Simulation summary

Within r2SCAN, TaW3Si8 (space group P4/mmm) is found to have a density of 9.70 g/cm³, an energy above competing phases of 25 meV/atom, a cohesive energy of 6.08 eV/atom and a states at Fermi level of 0.24 per eV per atom.
Within r2SCAN, Ba2CuAgAu6 (space group C2/m) is found to have a states at the Fermi level of 0.32 per eV per atom.
Er_Sr (8-fold site) in SrHfO3 (space group Cmcm, #63) (1 in 8) was studied in PBEsol (remark: doubtful: the cell's symmetry or starting geometry may have kept it from a lower structure), where its substitution energy equals 0.6 eV.
Cs2Cd3Te4 (space group Pnma, #62) (temperature: 100) was studied in r2SCAN+rVV10, where its lattice thermal conductivity in its best direction at 100 K by the Boltzmann equation in r2SCAN equals 1.03 W/(m K), its mean lattice thermal conductivity with one isotope of each element at 100 K by the Boltzmann equation in r2SCAN equals 0.88 W/(m K), its share of the heat-carrying phonons' scattering that is by four-phonon collisions at 100 K by the Boltzmann equation in r2SCAN equals 7.8 %, its free path beyond which half of the heat is carried at 100 K by the Boltzmann equation in r2SCAN equals 48.1 nm, its lattice thermal conductivity along a at 100 K by the Boltzmann equation in r2SCAN equals 0.66 W/(m K) and its lattice thermal conductivity along b at 100 K by the Boltzmann equation in r2SCAN equals 1.03 W/(m K).
Within r2SCAN, Ba2SnO2Se2 (space group I4/mmm) is found to have a highest phonon frequency of 444 cm-1, a highest longitudinal phonon frequency at gamma of 402 cm-1, a mean phonon frequency of 169 cm-1, a Debye temperature of the mean phonon frequency of 324 K, a widest phonon gap of 0 cm-1 and a zero point energy of 31.4 meV/atom.
Within r2SCAN, CaMg9Pt2 (space group I41/amd, #141) is found to have a reflectance (450 nm) of 67 %, a reflectance (550 nm) of 75 %, a reflectance (633 nm) of 76 % and a reflectance (650 nm) of 76 %.
Within AM05, Zr2AgAl3 (space group R-3m) is found to have a calculated band gap of 0.0 eV.
C8H24Cl2CuN4O8 (space group P-1, #2) was studied in r2SCAN+rVV10, where its electron mass (at 11° from [011]) equals 16 m_e and its electron mass (at 9° from a) equals 47 m_e.
RbTl3Pa2Se6 (space group C2/m, #12) was studied in r2SCAN+rVV10, where its electrons per atom (filled shells, Pa 5f) equals 1.8, its band centre from the valence band top (filled shells, Pa 5f) equals -0.94 eV, its electrons per atom (filled shells, Se 4p) equals 4.5 and its band centre from the valence band top (filled shells, Se 4p) equals -2.90 eV.
Within r2SCAN+rVV10, CrTe3 (space group P21/c, #14) is found to have a hole density of states mass of 1.5 m_e, an effective density of valence states at 300 K of 4.5e+19 per cm³ and a distance to the next valence band of its spin of 0.00 eV.
Within r2SCAN with HSE06 band edges, V_S in olivine-type MgAl2S4 (site 8d at 0.16 0.5 0.24, in the growth that favours it most) (remark: further charges may be stable) is found to have a formation energy with Fermi level in mid gap of 1.21 eV.
amorphous Si83Zr17 oxide was studied in r2SCAN+rVV10 (remark: a learned potential made the glass; this method failed its lab check; its conductivities tend to be low), where its Allen-Feldman thermal conductivity (100 K) equals 0.433 W/(m K), its Allen-Feldman thermal conductivity (150 K) equals 0.589 W/(m K), its Allen-Feldman thermal conductivity (200 K) equals 0.694 W/(m K), its Allen-Feldman thermal conductivity (250 K) equals 0.770 W/(m K), its Allen-Feldman thermal conductivity (400 K) equals 0.907 W/(m K) and its Allen-Feldman thermal conductivity (500 K) equals 0.956 W/(m K).